Simulation summary

r²SCAN+rVV10 run on Rb2PdI2Br4 (I4/mmm) finished: Δa/a (%) per 1% ΔV/V = 0.36, relative change in cell parameter c (%) for a relative volume change of 1% = 0.28